DFT results

rhodium triiodide (R$\bar{3}$, #148); r2SCAN+rVV10; m$_h$ (∥ ab): 1.9 mₑ; m$_h$* (∥ c): 3.7 mₑ
silicon(IV) selenide (I4/mcm, #140), $\mathrm{Se_{Si}}$; r2SCAN+rVV10 with HSE06 band edges (remark: further charges may be stable); number of singly occupied orbitals in the 0 charge state: 0.00; number of singly occupied orbitals in the -1 charge state: 1; number of singly occupied orbitals in the -2 charge state: 0.00
potassium erbium bis(sulfate) (P2$_1$/c, #14), calculated at 300 K; r²SCAN; phonon frequency below which 50% of the heat is carried for a grain size of 100 nm: 48 1/cm; phonon frequency below which 90% of the heat is carried for a grain size of 100 nm: 202 1/cm
CsCoF4 (I4/mcm); HSE06; calculated band gap: 4.24 eV
Sc$_4$Ni$_6$SnGe$_3$ (Pm, #6), at 3 GPa; r²SCAN; lattice constant a: 7.256 Å; unit-cell edge length b: 4.161 Å; c-axis lattice parameter: 7.341 Å; D$_{calc}$: 6.899 g/cm^3; average nearest-neighbor distance ⟨d$_{NN}$⟩: 2.519 Å; minimum first-shell distance around Sc: 2.456 Å
Ba$_2$VN$_3$ (Cmce, #64), $\mathrm{v_{Ba}}$, 8f site, fractional coordinates 0, 0.06, 0.15; r2SCAN with HSE06 band edges (remark: further charges may be stable); number of singly occupied orbitals in the -1 charge state: 1; number of singly occupied orbitals in the -2 charge state: 0.00
inverse spinel dizinc stannate (Imma, #74); r²SCAN; electron density-of-states effective mass: 0.25 mₑ; N$_c$ at room temperature: 3.1e+18 per cm³; splitting between the lowest and second-lowest conduction bands: 3.32 eV; hole mass: 2.3 mₑ; m$_h$* (DOS): 6.2 mₑ; effective DOS N$_v$ (T = 300 K): 3.9e+20 per cm³
SiC (P3m1), interstitial C, in the growth that favours it most; r2SCAN with HSE06 band edges; energy of formation for net charge +2 with the electron chemical potential at the VBM: 3.98 eV; energy of formation for net charge +1 with the electron chemical potential at the VBM: 4.83 eV; energy of formation for net charge 0 with the electron chemical potential at the VBM: 6.41 eV; energy of formation for net charge -1 with the electron chemical potential at the VBM: 9.00 eV; energy of formation for net charge -2 with the electron chemical potential at the VBM: 12.14 eV